compound; symmetry; functional; calculated minimum vertical gap between the valence and conduction bands [eV]; calculated band-gap energy (incl. SOC) [eV]
Ge2ON2; Cmc21; hybrid DFT (HSE06); 4.56; 4.43